Simulation summary

formula; space group; theory; result
cubic Na2Mg2P3O9N; P2_13, #198; r2SCAN; volume of the unit cell (Z = 4) 788.8 Å³
CdHg2In3Sb3Te3; Cm; PBEsol; volume of the unit cell (Z = 2) 829.7 Å³
orthorhombic In3Ag5 intermetallic; Amm2, #38; LDA; "volume of the unit cell 286.1 Å³; number of formula units Z 2; volume per atom 17.88 Å³"
rock-salt AgCl; Fm-3m; PET-MAD-S 1.6 (machine-learned potential); "volume of the unit cell 171.6 Å³; number of formula units Z 4"
rhombohedral CaC2O2N2; R3c, #161; r2SCAN; "volume of the unit cell (hexagonal axes) 1383 Å³; number of atoms in the cell 126"
trigonal Mg2CdAs2 (magnesium cadmium arsenide); P3m1, #156; r2SCAN; "volume of the unit cell (Z = 1) 108.6 Å³; volume per atom 21.72 Å³"
orthorhombic Ra3SrS4 (radium strontium sulfide); Cmmm, #65; PBEsol; volume of the unit cell (Z = 2) 523.7 Å³
orthorhombic Tm2ZrS5 (thulium zirconium sulfide); Pnma, #62; r2SCAN+rVV10; "volume of the unit cell 626.2 Å³; number of atoms in the cell 32; volume per atom 19.57 Å³"
tetragonal Cs3Na2Cl3IBr; I-4m2, #119; r2SCAN; "volume of the unit cell 829.6 Å³; number of formula units Z 2"
tetragonal VCo3In2 intermetallic; P4/mmm, #123; r2SCAN; "volume of the unit cell 84.36 Å³; number of formula units Z 1"
tetragonal CaPt3B (calcium platinum boride); P4mm, #99; r2SCAN+D3(BJ)-ATM; "volume of the unit cell 77.89 Å³; number of atoms in the cell 5"
rhombohedral In3Al2As3P2; R3m, #160; PBE+D3(BJ); volume of the unit cell (hexagonal axes, 30 atoms) 761.3 Å³
monoclinic CuIn2Se3Cl; Cm, #8; HSE06+D3; "volume of the unit cell 363.7 Å³; number of formula units Z 2; volume per atom 25.98 Å³"
tetragonal TlSbSe2; P4/mmm, #123; r2SCAN+rVV10; volume of the unit cell (Z = 1) 101.8 Å³
SnSi4C3Ge2; R3m; rev-vdW-DF2; "volume of the unit cell (hexagonal axes) 449.6 Å³; number of atoms in the cell 30"
monoclinic BiSbO3; P2_1/c, #14; r2SCAN; "volume of the unit cell 353.0 Å³; number of atoms in the cell 20"
monoclinic TaSeS; Cm, #8; HSE06+D3(BJ); "volume of the unit cell (24 atoms) 465.4 Å³; volume per atom 19.39 Å³"
cubic LiCa2Tl intermetallic; Fm-3m, #225; PBE; "volume of the unit cell (16 atoms) 462.6 Å³; volume per atom 28.91 Å³"
monoclinic GeSeF; C2/m, #12; r2SCAN+rVV10; "volume of the unit cell 274.0 Å³; number of atoms in the cell 12; volume per atom 22.83 Å³"
CdZn4S4Te; R3m; Stillinger-Weber (force field); "volume of the unit cell (hexagonal axes) 678.9 Å³; number of formula units Z 3; volume per atom 22.63 Å³"
Tl2LiAgThO4; Cm; r2SCAN; volume of the unit cell (18 atoms) 351.7 Å³
monoclinic ZnGaAlS2O2; C2, #5; r2SCAN; volume of the unit cell (Z = 2) 229.8 Å³
rock-salt NbC; Fm-3m, #225; PET-OMAD-S (machine-learned potential); "volume of the unit cell (8 atoms) 88.25 Å³; volume per atom 11.03 Å³"
Ca4Pt; Pm-3m; PBEsol; volume of the unit cell (Z = 1) 174.5 Å³